Q: What does r2SCAN+U give for PaCo2O4 (Imma, #74)?
A: The electron density of states mass is 3.6 m_e, the effective density of conduction states at 300 K is 1.7e+20 per cm³, the distance to the next conduction band of its spin is 0.09 eV, the distance to the conduction bottom of the other spin is 0.00 eV, the hole mass is 4.8 m_e and the hole density of states mass is 4.8 m_e.

Task: estimate the r²SCAN result for MnMgRb2H6 (P-3m1, #164).
Answer: electron density of states mass 3.4 m_e, effective density of conduction states at 300 K 1.6e+20 per cm³, distance to the next conduction band of its spin 0.45 eV, hole mass 11 m_e, hole density of states mass 13 m_e and effective density of valence states at 300 K 1.1e+21 per cm³

Task: estimate the r²SCAN result for K2ZnSe2O6 (R-3m, #166).
Answer: electron density of states mass 0.90 m_e, effective density of conduction states at 300 K 2.2e+19 per cm³, distance to the next conduction band 0.21 eV, hole mass 6.8 m_e, hole density of states mass 15 m_e and effective density of valence states at 300 K 1.5e+21 per cm³

Q: What does r2SCAN+rVV10 give for C12H10CoN4O6V2 (P-1)?
A: The electron density of states mass is 11 m_e, the effective density of conduction states at 300 K is 9.2e+20 per cm³, the distance to the next conduction band of its spin is 0.05 eV, the hole density of states mass is 14 m_e, the effective density of valence states at 300 K is 1.3e+21 per cm³ and the distance to the next valence band of its spin is 0.04 eV.

Q: What does r²SCAN give for PdLi2Se2 (Cmc21, #36)?
A: The electron density of states mass is 1.0 m_e, the effective density of conduction states at 300 K is 2.7e+19 per cm³, the distance to the next conduction band is 0.68 eV, the hole mass is 1.1 m_e, the hole density of states mass is 1.2 m_e and the effective density of valence states at 300 K is 3.3e+19 per cm³.

Task: estimate the r2SCAN+rVV10 result for AgCs2Br7 (I4/mmm, #139).
Answer: electron density of states mass 1.9 m_e, effective density of conduction states at 300 K 6.6e+19 per cm³, distance to the next conduction band 0.00 eV, hole mass 0.11 m_e, hole density of states mass 0.22 m_e and effective density of valence states at 300 K 2.6e+18 per cm³

Task: estimate the r2SCAN+rVV10 result for Sn3TeS8 (R-3m).
Answer: electron density of states mass 0.71 m_e, effective density of conduction states at 300 K 1.5e+19 per cm³, distance to the next conduction band 0.00 eV, hole mass 0.87 m_e, hole density of states mass 3.7 m_e and effective density of valence states at 300 K 1.8e+20 per cm³

Task: estimate the r2SCAN+rVV10 result for ScLiTeSe (P3m1, #156).
Answer: electron density of states mass 3.9 m_e, effective density of conduction states at 300 K 2e+20 per cm³, distance to the next conduction band 0.99 eV, hole mass 0.43 m_e, hole density of states mass 1.1 m_e and effective density of valence states at 300 K 2.9e+19 per cm³

Q: What does r2SCAN+U+rVV10 give for MnPbSr2Cl8 (P2/m, #10)?
A: The electron density of states mass is 1.8 m_e, the effective density of conduction states at 300 K is 6.2e+19 per cm³, the distance to the next conduction band of its spin is 0.23 eV, the hole mass is 11 m_e, the hole density of states mass is 8.8 m_e and the effective density of valence states at 300 K is 6.6e+20 per cm³.

Task: estimate the r²SCAN result for KNaAgPS4 (I-4).
Answer: electron density of states mass 1.3 m_e, effective density of conduction states at 300 K 3.8e+19 per cm³, distance to the next conduction band 1.07 eV, hole mass 1.4 m_e, hole density of states mass 1.3 m_e and effective density of valence states at 300 K 3.9e+19 per cm³

Task: estimate the r2SCAN+rVV10 result for Ba5Sb2O2 (P4/mmm, #123).
Answer: electron density of states mass 0.30 m_e, effective density of conduction states at 300 K 4.1e+18 per cm³, distance to the next conduction band 0.54 eV, hole mass 0.34 m_e, hole density of states mass 0.58 m_e and effective density of valence states at 300 K 1.1e+19 per cm³

Q: What does r²SCAN give for K2GeI6O18 (R-3, #148)?
A: The electron density of states mass is 1.2 m_e, the effective density of conduction states at 300 K is 3.5e+19 per cm³, the distance to the next conduction band is 0.33 eV, the hole mass is 12 m_e, the hole density of states mass is 19 m_e and the effective density of valence states at 300 K is 2.1e+21 per cm³.

Task: estimate the r2SCAN+rVV10 result for C15H14O3 (Pc, #7).
Answer: electron density of states mass 20 m_e, effective density of conduction states at 300 K 2.2e+21 per cm³, distance to the next conduction band 0.00 eV, hole mass 13 m_e, hole density of states mass 7.9 m_e and effective density of valence states at 300 K 5.6e+20 per cm³

Q: What does r2SCAN+rVV10 give for AlPo (P63/mmc, #194)?
A: The electron density of states mass is 1.8 m_e, the effective density of conduction states at 300 K is 6.1e+19 per cm³, the distance to the next conduction band is 0.14 eV, the hole mass is 0.28 m_e, the hole density of states mass is 0.48 m_e and the effective density of valence states at 300 K is 8.4e+18 per cm³.

Task: estimate the r2SCAN+rVV10 result for Ag2Ba2Te3 (C2/m, #12).
Answer: electron density of states mass 0.66 m_e, effective density of conduction states at 300 K 1.3e+19 per cm³, distance to the next conduction band 0.30 eV, hole mass 0.52 m_e, hole density of states mass 0.85 m_e and effective density of valence states at 300 K 2e+19 per cm³

Q: What does r²SCAN give for LuBiO4 (P21/c)?
A: The electron density of states mass is 0.35 m_e, the effective density of conduction states at 300 K is 5.3e+18 per cm³, the distance to the next conduction band is 1.33 eV, the hole mass is 4.4 m_e, the hole density of states mass is 6.6 m_e and the effective density of valence states at 300 K is 4.3e+20 per cm³.